Simulation summary

Within LAK, SnHg2Cd2S5 [Imm2, No. 44] is found to have a theoretical smallest direct gap of 0.940 eV.